[PBEsol] Sr2CaSbCl3 (P4/mmm, No. 123): cell volume (7 atoms) = 228.6 Å³, volume per atom = 32.65 Å³
[LDA] TaRhNi (P63/mmc, No. 194): cell volume = 80.36 Å³, number of formula units Z = 2
[HSE06] UMn2Ge2 (I4/mmm) (remark: doubtful): cell volume = 194.9 Å³, number of atoms in the cell = 10
[MACE-MPA-0+D3(BJ) (machine-learned potential)] boron monoselenide (BSe) (R3m, No. 160) (remark: doubtful: it relaxed to a cell whose proportions differ from the given one's by over 8%): cell volume (hexagonal axes) = 217.7 Å³, number of atoms in the cell = 12, volume per atom = 18.15 Å³
[r²SCAN+rVV10] Fr4SnTe4 (P-421c, No. 114): cell volume = 959.4 Å³, number of formula units Z = 2
[r²SCAN] Hf2N2O (I4/mmm, No. 139): cell volume = 171.5 Å³, number of formula units Z = 2
[PBEsol] Pb2ZrHfO6 (Pm, No. 6): cell volume = 142.7 Å³, number of formula units Z = 1
[HSE06+D3] InSiTe3 (P-31m, No. 162): cell volume (Z = 2) = 290.6 Å³, volume per atom = 29.06 Å³
[PET-OMat-S (machine-learned potential)] ScWMo4 (C2/m, No. 12): cell volume = 197.2 Å³, number of atoms in the cell = 12
[r²SCAN] Mn3Co4Ge (I4/mmm): cell volume = 189.6 Å³, number of formula units Z = 2
[HSE06] CaNi3SiGe3O12 (R-3, No. 148): cell volume (hexagonal axes) = 550.5 Å³, number of atoms in the cell = 60, volume per atom = 9.175 Å³
[PET-OMAD-S (machine-learned potential)] Rh (Fm-3m): cell volume = 53.91 Å³, number of atoms in the cell = 4
[r²SCAN] Rh3Ir (I4/mmm, No. 139): cell volume = 111.0 Å³, number of atoms in the cell = 8
[r²SCAN] rock-salt MgSe (Fm-3m): cell volume (8 atoms) = 163.1 Å³
[r²SCAN] Mo3Rh5 (Amm2, No. 38): cell volume (16 atoms) = 227.9 Å³
[optB86b-vdW] Ru2NiPtSi2 (P4/mmm, No. 123): cell volume = 77.25 Å³, number of atoms in the cell = 6
[PBEsol] Sr2PtO4 (Cmmm, No. 65): cell volume = 232.9 Å³, number of atoms in the cell = 14
[PBE] YCoAl9 (P63/mmc): cell volume (22 atoms) = 384.3 Å³
[r²SCAN+rVV10] SnHfS4 (P-3m1, No. 164): cell volume (Z = 1) = 135.9 Å³, volume per atom = 22.64 Å³
[r²SCAN] CaRh3Ga2 (P6/mmm): cell volume = 102.5 Å³, number of atoms in the cell = 6
[r²SCAN] Y2Ni4AlGe3 (P-4m2): cell volume = 157.4 Å³, number of atoms in the cell = 10
[PBE] LaAlO3 (Cm): cell volume (Z = 4) = 292.8 Å³, volume per atom = 14.64 Å³
[PBE] Mo6Co4Ni2B (Fd-3m): cell volume = 1297 Å³, number of atoms in the cell = 104
[PBEsol] K3NbO8 (I-42m, No. 121): cell volume (Z = 2) = 356.4 Å³